DFT results

According to PET-OMat-S (machine-learned potential), Hg6S2Se3Te [P3m1] has a conventional cell volume (12 atoms) of 366.1 Å³.